{"formula": "tetragonal Na₂BiCu₄O₈", "sg": "I4/mmm", "xc": "r2SCAN", "unit-cell volume [Å³]": 411.3, "number of formula units Z": 2}
{"formula": "monoclinic Al₆PAs₅", "sg": "Cm", "xc": "GFN1-xTB (tight binding)", "unit-cell volume (24 atoms) [Å³]": 518.3, "volume per atom [Å³]": 21.59}
{"formula": "pyrite-type PbO2", "sg": "Pa-3", "xc": "PBEsol", "unit-cell volume (Z = 4) [Å³]": 155.4}
{"formula": "monoclinic In₃GaN₄", "sg": "P2/m", "xc": "PET-MAD-S 1.6 (machine-learned potential)", "unit-cell volume [Å³]": 189.4, "number of formula units Z": 2}
{"formula": "Sc2Ru3Co3C2", "sg": "P-4m2", "xc": "PET-OMat-S (machine-learned potential)", "unit-cell volume [Å³]": 124.0, "number of formula units Z": 1}
{"formula": "tetragonal Cs₂AuH₅", "sg": "I4mm", "xc": "HSE06", "unit-cell volume [Å³]": 377.8, "number of formula units Z": 2, "volume per atom [Å³]": 23.61}
{"formula": "cubic Ca₄MgRu", "sg": "F4̄3m", "xc": "r2SCAN", "unit-cell volume (96 atoms) [Å³]": 2903}
{"formula": "cubic ZnCd₃Te₄", "sg": "P4̄3m", "xc": "PET-OMat-S+D3(BJ) (machine-learned potential)", "unit-cell volume [Å³]": 263.8, "number of formula units Z": 1}
{"formula": "monoclinic Hf₅TiN₆", "sg": "C2/m", "xc": "r2SCAN", "unit-cell volume (24 atoms) [Å³]": 271.0}
{"formula": "hexagonal ZnTa₃B₈", "sg": "P6/mmm", "xc": "r2SCAN-L", "unit-cell volume (12 atoms) [Å³]": 112.0, "volume per atom [Å³]": 9.331}
{"formula": "tetragonal CuHg₂GaS₄", "sg": "I4̄", "xc": "PBEsol", "unit-cell volume (16 atoms) [Å³]": 344.1}
{"formula": "orthorhombic V₂Al₅Zn", "sg": "Cmmm", "xc": "r2SCAN", "unit-cell volume (16 atoms) [Å³]": 230.2}
{"formula": "Ta2N", "sg": "P-31m", "xc": "r2SCAN", "unit-cell volume (9 atoms) [Å³]": 119.5}
{"formula": "trigonal Cd₆S₂Se₃Te", "sg": "P3m1", "xc": "PET-MAD-S 1.6 (machine-learned potential)", "unit-cell volume (Z = 1) [Å³]": 342.9, "volume per atom [Å³]": 28.57}
{"formula": "cubic AgAl₅S₈", "sg": "F4̄3m", "xc": "r2SCAN", "unit-cell volume [Å³]": 1037, "number of atoms in the cell": 56}
{"formula": "scheelite-type lithium scandium tetrafluoride", "xc": "r2SCAN", "unit-cell volume [Å³]": 248.2, "number of formula units Z": 4, "volume per atom [Å³]": 10.34}
{"formula": "half-Heusler LiZnAs", "sg": "F-43m", "xc": "PBE", "unit-cell volume [Å³]": 213.2, "number of formula units Z": 4}
{"formula": "FeCl4", "sg": "I-42m", "xc": "r2SCAN+U+rVV10", "unit-cell volume (10 atoms) [Å³]": 248.7}
{"formula": "TaWMo2Se8", "sg": "P-6m2", "xc": "r2SCAN+rVV10", "unit-cell volume [Å³]": 253.4, "number of formula units Z": 1, "volume per atom [Å³]": 21.12}
{"formula": "rhombohedral NaCu₃Se₂", "sg": "R3̄m", "xc": "PBEsol", "unit-cell volume (hexagonal axes) [Å³]": 316.9, "number of formula units Z": 3, "volume per atom [Å³]": 17.61}
{"formula": "Sc4InN5", "sg": "C2/m", "xc": "r2SCAN", "unit-cell volume (20 atoms) [Å³]": 232.6}
{"formula": "rhombohedral lithium gallium telluride", "sg": "R3̄m", "xc": "PBEsol", "unit-cell volume (hexagonal axes) [Å³]": 286.1, "number of atoms in the cell": 12, "volume per atom [Å³]": 23.84}
{"formula": "tetragonal AgCu₇", "sg": "P4/mmm", "xc": "HSE06", "unit-cell volume (8 atoms) [Å³]": 102.0}
{"formula": "tetragonal FeNi₂MgN", "sg": "P4/mmm", "xc": "HSE06", "unit-cell volume [Å³]": 56.97, "number of formula units Z": 1}